First-principles data

compound & symmetry & case & method & remark & result \\
\hline
ZnMgCdS$_3$ & Cc & - & r2SCAN & - & calculated density 3.685 g/cm³; mean nearest-neighbor separation 2.391 Å; unit-cell edge length a 6.894 Å; cell length b 12.00 Å; cell parameter along the c axis 6.865 Å; β angle of the conventional unit cell 108.8 ° \\
AgIrBa$_4$ & C2/c & - & r2SCAN & - & plasma frequency 1.61 eV; Fermi velocity v$_F$ (rms) 3.30 ×10⁵ m/s; electrical resistivity times electron MFP 66.2 ×10⁻¹⁶ Ω m²; lowest Drude plasma frequency 1.48 eV; ħω_p (max) 1.75 eV; ρλ product along the best axis 60.1 ×10⁻¹⁶ Ω m² \\
VRbF$_4$ & Cmmm & - & r²SCAN+U & - & net spin moment 0.00 μ_B/atom \\
orthorhombic CaZrO$_3$(010)/orthorhombic Sr$_3$Sn$_2$O$_7$(100) junction & - & - & r²SCAN+rVV10 & - & ideal work of separation 2.69 J/m²; minimum distance across the interface d$_{min}$ 2.10 Å; interface dipole potential step ΔV 1.64 eV \\
trigonal tellurium & - & substitutional antimony atom (SbTe), under the most favorable growth conditions for the defect & r²SCAN+rVV10 with HSE06 band edges & - & E$_{form}$ (E$_F$ at midgap) 0.33 eV \\
InAsS$_4$ & I-4 & native arsenic interstitial ($\mathrm{As_{i}}$) & r²SCAN+rVV10 with HSE06 band edges & further charges may be stable & zero-phonon line (ZPL) for electron capture at q = +1 1.62 eV; classical activation energy for non-radiative electron capture by a centre of charge +1 0.03 eV \\
Nb$_2$S$_9$ & P-1 & - & r²SCAN+rVV10 & - & G 11.5 GPa; Young's modulus of elasticity 29.3 GPa; Poisson's ratio 0.27; calculated density 3.20 g/cm³; bulk modulus −V(∂P/∂V) 17.1 GPa; A^U 4.1 \\
AlMnHf$_2$ & P4/mmm & - & r2SCAN & - & reflectivity (450 nm) 61 %; reflectivity (550 nm) 55 %; reflectivity (633 nm) 55 %; reflectivity (650 nm) 54 % \\
Fe$_2$Ti$_4$Mg & I4/mmm & double counting: fixed, bands: r2scan, kelvin: 600 & r²SCAN+DMFT at 600 K with a fixed double counting & - & magnetic-ion share of the DMFT DOS at the gap edge where that share is smaller (0 if gapless or if a wide band sets the gap) 0.00 % \\
m-hafnium dioxide & - & fluorine–strontium complex ($\mathrm{F_{i}}$–$\mathrm{Sr_{Hf}}$) & PBE0 & Sr_Hf–F_i(-1) can rearrange into a lower defect; the host may rearrange around Sr_Hf–F_i(-1); Sr_Hf–F_i can rearrange into a lower defect; the host may rearrange around Sr_Hf(0); F_i can rearrange into a lower defect & pairing energy (positive = bound) for $\mathrm{Sr_{Hf}}^{0}$ + $\mathrm{F_{i}}^{-1}$ ⇌ ($\mathrm{Sr_{Hf}}$-$\mathrm{F_{i}}$)$^{-1}$ 2.42 eV \\
Na2LuBiTe4 & P2/c & (20-1) surface & r²SCAN+rVV10 & - & surface formation energy 0.45 J/m² \\
InRhPdZn & F-43m & - & HSE06 & - & wavenumber of the lowest-lying optical phonon at the Brillouin zone centre (negative if imaginary) 136.7 cm^-1 \\